Simulation summary

Mn2CoNi in Cmmm was studied in PBEsol+DMFT, where its theoretical band gap equals 0.00 eV.
Within LAK, ZrTa2NiSi4 in Pm (remark: doubtful: it includes the strain energy of another functional's geometry) is found to have a formation energy of -0.36 eV/atom.
Within DFT-r2SCAN, Mg2NiSn2 in C2/m is found to have a permittivity at 633 nm (ε1) of 7.1 and a permittivity at 633 nm (ε2) of 28.
SrCuF4 in I4_1/a was studied in DFT-r2SCAN, where its net magnetic moment equals 0.00 μB/atom.